Calculations on L10 iron platinum with RPBE yield a volume of the conventional unit cell of 28.78 Å³ and a number of atoms in the cell of 2.